Computed values

Compound & Space group & System & Theory & Remark & Result \\
\hline
Ga4Pt3Sr2Ge & P-4m2, tetragonal & - & r2SCAN meta-GGA & - & DOS at EF with SOC 0.43 per eV per atom \\
Hf2TaCo9 & R-3m & - & PET-OMat-S (machine-learned potential) & - & Voigt–Reuss–Hill shear modulus 81.23 GPa; Hill Young's modulus EH 211.7 GPa; elastic constant C11 297.0 GPa; elastic constant C12 127.9 GPa; elastic constant C13 116.8 GPa; elastic constant C33 297.3 GPa \\
GaCo3Sc4 & P4/mmm, tetragonal & - & r2SCAN meta-GGA & - & nearest-neighbour Sc–Co distance 2.74 angstrom; nearest-neighbour Sc–Ga distance 2.84 angstrom \\
monoclinic HfO2 & - & strontium-lanthanum pair (Sr_Hf–La_Hf) & HSE06 hybrid DFT & the host may rearrange around La_Hf–Sr_Hf(0); the host may rearrange around La_Hf–Sr_Hf(-1) & (0/-) acceptor level above the valence band 0.91 eV; (0/-) acceptor level below the conduction band 4.78 eV \\
amorphous In68Ga25Al7 oxide & - & - & r2SCAN meta-GGA & a learned potential made the glass & static relative permittivity 14.946 \\
L10 IrTa & - & - & GGA-PBEsol & - & elastic constant C13 220.4 GPa; elastic constant C33 501.4 GPa; elastic constant C44 150.8 GPa; direction-averaged Drude plasma frequency 7.668 eV; Drude plasma frequency for light polarized in the basal plane 7.694 eV; intraband plasma energy for polarisation parallel to the c axis 7.617 eV \\
ZrHg3S2Cl6 & P-3m1, trigonal & - & r2SCAN+rVV10 shifted to the HSE06 gap & - & energy at which direct absorption first reaches 1 per micrometre 4.16 eV; calculated absorption threshold measured from the band-gap energy 0.23 eV; energy at which direct absorption first reaches 10 per micrometre 4.50 eV; α at 589 nm (direct transitions only) 0.00 per μm; ideal solar cell efficiency for a 0.5 μm thick absorber with direct absorption only 0.0 % \\
IrTc & P-6m2, hexagonal & - & r2SCAN meta-GGA & - & optical absorption per unit volume of a small spherical particle in water between 400 and 700 nm 6.0 μm²/μm³; optical absorption per unit volume of a small spherical particle in water between 700 and 1350 nm 3.5 μm²/μm³ \\
CsGdS2O8 & R32, rhombohedral & - & HSE06 hybrid DFT & - & calculated bandgap energy 7.25 eV \\
Ta3NbS8 & Imm2 & - & r2SCAN meta-GGA & - & lowest plasma energy ħω_p over all polarisations 1.09 eV; Ep,mid/Ep,max of the three principal plasma energies 0.87; solar absorptivity of a planar surface 69 %; −ε1/ε2 at 1064 nm 0.00; spectral reflectance at 1064 nm 18 %; ΔR between polarizations at 1064 nm 13 points \\
a-Si2Se3 & - & - & r2SCAN+rVV10 & a learned potential made the glass & average Born effective charge of Se -1.18 e; average Born effective charge of Si 1.77 e \\
orthorhombic Sc2Se3(001) grown on tetragonal CuGaSe2(110) & - & - & r2SCAN+rVV10 with HSE06 band edges & - & valence band lineup (Sc2Se3 measured from CuGaSe2) -0.263 eV; conduction band lineup (Sc2Se3 measured from CuGaSe2) -0.378 eV \\